Computed values

Compound, Symmetry, Functional, Remark, Result
PtAu3Zn8, Fmmm, DFT-r2SCAN, -, C44 20.8 GPa; C55 14.8 GPa; C66 6.9 GPa
La₆NiRhIn₂, No. 2, DFT-r2SCAN, -, C44 9.9 GPa; C55 10.2 GPa; C66 9.1 GPa; C14 0.5 GPa; C15 7.0 GPa; C16 1.2 GPa
Ti3Nb2Rh, Cmmm, DFT-r2SCAN, -, C44 55.1 GPa; C55 49.6 GPa; C66 54.1 GPa
Ca₂Zn₅Ga₃, No. 72, DFT-r2SCAN, -, C44 45.3 GPa; C55 35.6 GPa; C66 34.3 GPa
Eu3Al2P4, C2/c, DFT-r2SCAN, -, C46 2.0 GPa
Ba₂Cu₃VS₆, No. 15, DFT-r2SCAN, -, C11 70.1 GPa; C12 33.1 GPa; C13 33.2 GPa; C22 66.6 GPa; C23 31.4 GPa; C33 65.4 GPa
Mn2Rh, Cmcm, DFT-r2SCAN, -, C44 101 GPa; C55 118 GPa; C66 121 GPa
BaCu(PO4)F, P212121, DFT-r2SCAN, -, C11 108 GPa; C12 57.9 GPa; C13 64.6 GPa; C22 153 GPa; C23 62.5 GPa; C33 143 GPa
ScSbSe₃, No. 11, r²SCAN+rVV10, -, C44 7.7 GPa; C55 11.7 GPa; C66 29.5 GPa; C15 -0.9 GPa; C25 0.6 GPa; C35 0.7 GPa
MnPd₅As, No. 123, DFT-r2SCAN, -, C11 223 GPa; C12 136 GPa; C13 124 GPa; C33 225 GPa; C44 69.3 GPa; C66 82.1 GPa
La₃InSe₆, No. 36, r²SCAN+rVV10, -, C11 94.0 GPa; C12 32.2 GPa; C13 36.9 GPa; C22 78.9 GPa; C23 31.0 GPa; C33 96.1 GPa
Pd₂S₃, No. 59, r²SCAN+rVV10, elastically unstable, C44 5.4 GPa; C55 -1.6 GPa; C66 42.3 GPa
CuHg₂AlTe₄, No. 31, r²SCAN+rVV10, -, C11 73.3 GPa; C12 39.4 GPa; C13 30.1 GPa; C22 75.2 GPa; C23 31.7 GPa; C33 94.5 GPa
CsMn₂P₂, No. 139, DFT-r2SCAN, -, C11 78.8 GPa; C12 5.1 GPa; C13 17.6 GPa; C33 43.5 GPa; C44 18.9 GPa; C66 31.6 GPa
Mg₃AlSn₂, No. 65, DFT-r2SCAN, elastically unstable, C11 73.1 GPa; C12 45.3 GPa; C13 37.2 GPa; C22 71.3 GPa; C23 33.1 GPa; C33 99.0 GPa
FeRhIr4, Pmmm, DFT-r2SCAN, -, C11 579 GPa; C12 222 GPa; C13 146 GPa; C22 486 GPa; C23 231 GPa; C33 571 GPa
AuTiF6, P-1, r²SCAN+U+rVV10, -, C11 67.2 GPa; C12 15.4 GPa; C13 32.4 GPa; C22 40.1 GPa; C23 21.8 GPa; C33 52.2 GPa
Bi₂OSe₂, No. 129, r²SCAN+rVV10, -, C11 129 GPa; C12 68.8 GPa; C13 38.2 GPa; C33 74.5 GPa; C44 10.1 GPa; C66 74.8 GPa
LaPdZnSi₂, No. 119, DFT-r2SCAN, -, C11 190 GPa; C12 60.8 GPa; C13 81.1 GPa; C33 192 GPa; C44 84.2 GPa; C66 55.0 GPa
Ca₃MgO₄, No. 123, DFT-r2SCAN, -, C11 235 GPa; C12 65.4 GPa; C13 64.1 GPa; C33 243 GPa; C44 86.4 GPa; C66 87.6 GPa
Pd₉Cu₂Bi, No. 123, DFT-r2SCAN, -, C11 200 GPa; C12 137 GPa; C13 155 GPa; C33 181 GPa; C44 67.6 GPa; C66 44.9 GPa
La6As3P2Te, C2/m, r²SCAN+rVV10, -, C11 162 GPa; C12 25.8 GPa; C13 30.1 GPa; C22 127 GPa; C23 64.0 GPa; C33 122 GPa
BaPd₂Ga₂Al, No. 63, DFT-r2SCAN, -, C11 122 GPa; C12 70.9 GPa; C13 51.1 GPa; C22 137 GPa; C23 62.8 GPa; C33 164 GPa
Ag₂NiSnF₈, No. 10, r²SCAN+U, -, C46 8.2 GPa
La₃Cu, No. 63, DFT-r2SCAN, -, C11 51.3 GPa; C12 14.5 GPa; C13 22.6 GPa; C22 53.0 GPa; C23 26.3 GPa; C33 52.8 GPa
Ti₃W, No. 11, DFT-r2SCAN, -, C46 22.4 GPa
C₈H₁₆Cl₂S₂Se, No. 15, r²SCAN+rVV10, -, C44 6.1 GPa; C55 5.7 GPa; C66 5.6 GPa; C15 -0.2 GPa; C25 -0.4 GPa; C35 0.6 GPa
Ca₃HfZr₂As₆, No. 12, DFT-r2SCAN, -, C44 63.4 GPa; C55 63.0 GPa; C66 54.1 GPa; C15 -19.6 GPa; C25 19.6 GPa; C35 0.1 GPa
C₄H₁₂CuN₁₀O₂, No. 14, r²SCAN+rVV10, -, C44 15.2 GPa; C55 10.5 GPa; C66 11.3 GPa; C15 -3.2 GPa; C25 -7.9 GPa; C35 -2.0 GPa
Fe2NbGe, Fm-3m, DFT-r2SCAN, -, C11 270 GPa; C12 128 GPa; C44 105 GPa
GeB₂O₅, No. 1, r²SCAN+rVV10, -, C44 12.5 GPa; C55 8.9 GPa; C66 46.7 GPa; C14 2.1 GPa; C15 1.7 GPa; C16 17.5 GPa
ZrTi5Zn6, Immm, DFT-r2SCAN, -, C11 208 GPa; C12 88.6 GPa; C13 26.8 GPa; C22 138 GPa; C23 105 GPa; C33 217 GPa